Calculated properties

At the PBE level, Cu2InScO4 (P-3m1, No. 164) shows a cell volume of 109.4 Å³ and a number of atoms in the cell of 8.

According to r2SCAN, Ca2YZn3 (Cmmm, No. 65) has a cell volume (Z = 4) of 568.6 Å³.

At the PBE level, La2Mn2In (P4/mbm) shows a cell volume (10 atoms) of 248.4 Å³.

At the SevenNet-0 (machine-learned potential) level, Ag2Zn5Al (Pbam) shows a cell volume of 250.7 Å³, a number of formula units Z of 2 and a volume per atom of 15.67 Å³.